{"formula": "Pd3Al", "sg": "P4/mbm", "xc": "EAM (force field)", "remark": "doubtful", "unit-cell volume (Z = 2) [Å³]": 121.3}
{"formula": "WCrO6", "sg": "P4mm", "xc": "PET-OMat-S (machine-learned potential)", "remark": "doubtful: it relaxed to a cell whose proportions differ from the given one's by over 8%", "cell volume [Å³]": 107.8, "number of formula units Z": 1}